{"formula": "Cu6ZnFe2Sn3S12", "sg": "I-4", "xc": "r²SCAN", "elastic constant (C11) [GPa]": 98.3, "elastic constant (C12) [GPa]": 64.2, "elastic constant (C13) [GPa]": 64.0, "elastic constant (C33) [GPa]": 104, "elastic constant (C44) [GPa]": 43.1, "elastic constant (C66) [GPa]": 41.8}
{"formula": "SrY4Se5", "sg": "C2/m", "xc": "r²SCAN+rVV10", "field gradient Vzz (Sr) [×10²¹ V/m²]": 0.83, "field gradient's asymmetry (Sr)": 0.20, "quadrupole coupling size (Sr) [MHz]": 6.10, "highest NQR line (Sr) [MHz]": 1.01}
{"formula": "hexagonal Sm(0001) on top of cubic ZnTe(110)", "xc": "r²SCAN+rVV10", "remark": "this method failed a lab check: work of separation", "work of separation [J/m²]": 1.75}
{"formula": "SrZnOS", "sg": "Pca21", "xc": "r²SCAN", "field gradient Vzz (Sr) [×10²¹ V/m²]": -4.86, "field gradient's asymmetry (Sr)": 0.95, "quadrupole coupling size (Sr) [MHz]": 35.9, "highest NQR line (Sr) [MHz]": 5.51, "field gradient Vzz (Zn) [×10²¹ V/m²]": 4.98, "field gradient's asymmetry (Zn)": 0.41}